Simulation summary

At the revPBE level, ScBiO<sub>2</sub>S in I4mm shows a volume of the conventional unit cell of 167.0 Å³ and a number of formula units Z of 2.

According to DFT (r2SCAN), Ag2BeSnS4 in I-4 has a volume of the conventional unit cell (16 atoms) of 339.4 Å³.

According to DFT-PBEsol, Cs2AuF in Cmcm has a volume of the conventional unit cell of 525.9 Å³, a number of atoms in the cell of 16 and a volume per atom of 32.87 Å³.

According to DFT-PBE, Cs<sub>4</sub>HfS<sub>4</sub> in P-42<sub>1</sub>c has a volume of the conventional unit cell of 730.4 Å³, a number of atoms in the cell of 18 and a volume per atom of 40.58 Å³.

At the DFT-PBE level, ScVGe<sub>4</sub> in F222 shows a volume of the conventional unit cell of 396.4 Å³ and a number of formula units Z of 4.

According to DFT (r2SCAN), lithium calcium silicate (Li<sub>2</sub>CaSiO<sub>4</sub>) in I-42m has a volume of the conventional unit cell (Z = 2) of 163.4 Å³ and a volume per atom of 10.21 Å³.

According to DFT (r2SCAN), In<sub>2</sub>Ga<sub>2</sub>SbAs<sub>3</sub> in Cm has a volume of the conventional unit cell of 432.2 Å³ and a number of formula units Z of 2.

At the DFT (r2SCAN) level, TiRh2Li in P4/mmm shows a volume of the conventional unit cell of 53.48 Å³ and a number of atoms in the cell of 4.

According to DFT-PBEsol, W<sub>3</sub>Te<sub>4</sub> in R-3 has a volume of the conventional unit cell (hexagonal axes) of 1046 Å³, a number of formula units Z of 6 and a volume per atom of 24.91 Å³.

At the DFT-PBEsol level, Al<sub>2</sub>GaN<sub>3</sub> in I4/mmm shows a volume of the conventional unit cell of 104.0 Å³ and a number of atoms in the cell of 12.

At the PET-MAD-S 1.6+D3(BJ) (machine-learned potential) level, In3GaTe2Se2 in Cm shows a volume of the conventional unit cell (16 atoms) of 493.9 Å³.

At the SG4 level, Sc<sub>2</sub>Ti<sub>2</sub>BiSb in Cmcm shows a volume of the conventional unit cell (Z = 4) of 501.4 Å³.

At the DFT-PBEsol level, NaTiF<sub>5</sub> in Immm shows a volume of the conventional unit cell (Z = 2) of 209.4 Å³.

At the DFT (r2SCAN) level, AgCu<sub>2</sub>AlSe<sub>4</sub> in I-42m shows a volume of the conventional unit cell (Z = 2) of 357.1 Å³.

According to DFT (r2SCAN), Y<sub>2</sub>CoIrGa in Imm2 has a volume of the conventional unit cell of 193.8 Å³ and a number of atoms in the cell of 10.

At the DFT (r2SCAN) level, Fe<sub>8</sub>Co<sub>2</sub>Ga in C2/m shows a volume of the conventional unit cell of 257.0 Å³, a number of formula units Z of 2 and a volume per atom of 11.68 Å³.